DFT-LDA gives Pt2AgAu5 in I4/mmm a volume of the conventional unit cell of 257.3 Å³ and a number of formula units Z of 2.
r2SCAN+D3 predicts that CrC6O6 in Pnma (remark: D3 may have made this false) has a cell volume of 753.0 Å³ and a number of atoms in the cell of 52.
r2SCAN+rVV10 predicts that uranium oxide (U2O5) in Cmmm has a unit-cell volume of 250.2 Å³ and a number of formula units Z of 2.
r2SCAN meta-GGA predicts that AlCrVO7 in P-1 has a unit-cell volume (Z = 2) of 254.4 Å³.